Computed values

With r2SCAN, we obtain for Ca4UON4 (#87) a volume of the conventional unit cell of 293.0 Å³ and a number of atoms in the cell of 20.